First-principles data

[r²SCAN] LaPd3Sb2 (C2/m, monoclinic): unit cell volume = 766.8 Å³, number of formula units Z = 6, volume per atom = 21.30 Å³
[MACE-MPA-0 (machine-learned potential)] Ga2NAs (R3m, rhombohedral): unit cell volume (hexagonal axes) = 208.1 Å³, number of atoms in the cell = 12
[r2SCAN+U] Ag2CuNpO6 (C2/m, monoclinic): unit cell volume = 264.0 Å³, number of atoms in the cell = 20
[GGA-PBEsol] Sr3Sc2Au2O5Se2 (I4/mmm, tetragonal): unit cell volume (Z = 2) = 463.2 Å³
[r²SCAN] LaY2Si2 (Cmmm, orthorhombic): unit cell volume (10 atoms) = 256.7 Å³
[r²SCAN] NaOH (Pbcm): unit cell volume (Z = 4) = 113.6 Å³, volume per atom = 9.470 Å³
[r²SCAN] lithium hafnate (Cmmm, orthorhombic): unit cell volume = 126.7 Å³, number of atoms in the cell = 12, volume per atom = 10.56 Å³
[r²SCAN] BaCuZnGe2 (I-4m2, tetragonal): unit cell volume = 207.1 Å³, number of formula units Z = 2, volume per atom = 20.71 Å³